Simulation summary

rhombohedral Ca1 Se4 Zn3 (R3m, #160) | hybrid DFT (HSE06) | unit cell volume (hexagonal axes) 619.2 Å³ | number of atoms in the cell 24 | volume per atom 25.80 Å³